DFT results

Y10Rh3Pd27 in #87 by DFT (r2SCAN) (remark: the magnetic order is undecided) -> net magnetisation per formula unit 3.18 Bohr magnetons
AgCrVSe4 in #74 by r2SCAN+rVV10 -> net magnetisation per formula unit 4.22 Bohr magnetons
V2CdCl6 in #12 by rVV10 (remark: not the ground state) -> net magnetisation per formula unit 6.00 Bohr magnetons
TiMnFeCo in #216 by DFT (r2SCAN) (remark: doubtful) -> net magnetisation per formula unit 5.10 Bohr magnetons